We ran r²SCAN+rVV10 on ZrSeS₂ [P2₁/m] and found that its conventional cell volume (8 atoms) is 178.2 Å³. We ran r²SCAN+rVV10 on Sc₃Be₂Si₂As [R-3m] and found that its unit cell volume (hexagonal axes, Z = 3) is 388.3 Å³. We ran r²SCAN on CsCl-type MgAu and found that its unit cell volume (Z = 1) is 35.17 Å³. When CrHfO₅ [P4₁2₁2] is calculated with r²SCAN+rVV10, the unit-cell volume (28 atoms) is 415.8 Å³ and the volume per atom is 14.85 Å³. When AsPN2F4 [Cm] is calculated with PBEsol+D3(BJ), the cell volume V (Z = 2) is 214.9 Å³ and the volume per atom is 13.43 Å³. When TaMoRh₆ [P-6m2] is calculated with PBEsol, the volume of the unit cell (8 atoms) is 112.0 Å³ and the volume per atom is 14.01 Å³. We ran SevenNet-l3i5 (machine-learned potential) on YCu₂AlGa [I4mm] and found that its cell volume V (10 atoms) is 174.0 Å³. When RhPdPtSn [F-43m] is calculated with r²SCAN, the unit cell volume (16 atoms) is 254.2 Å³. We ran r²SCAN+rVV10 on hexagonal Ge₂Sb₂Te₅ [P-3m1] and found that its cell volume V (Z = 1) is 272.1 Å³. We ran r²SCAN on Au₇Zn₃Ga [C2/m] and found that its cell volume is 385.9 Å³ and its number of formula units Z is 2. We ran r²SCAN on AlVO₄ [P-1] and found that its conventional cell volume is 110.9 Å³, its number of atoms in the cell is 12 and its volume per atom is 9.240 Å³. We ran r²SCAN+rVV10 on Fe₅W₃ [R32] and found that its cell volume V (hexagonal axes, Z = 3) is 312.0 Å³ and its volume per atom is 13.00 Å³. When SrMg2CuGa [I4mm] is calculated with PET-OMAD-S (machine-learned potential), the cell volume (Z = 2) is 226.3 Å³. When Cr₃WSb₄ [P2/m] is calculated with MACE-MPA-0 (machine-learned potential) (remark: doubtful: it relaxed to a cell whose proportions differ from the given one's by over 8%), the volume of the conventional unit cell is 168.8 Å³, the number of atoms in the cell is 8 and the volume per atom is 21.10 Å³. We ran r²SCAN on Sr₂₁La₆O₂₆ [I4/mmm] and found that its volume of the conventional unit cell (106 atoms) is 1861 Å³. We ran PBEsol on ScIn₃C₃ [P6₃/mmc] and found that its unit cell volume (14 atoms) is 212.2 Å³.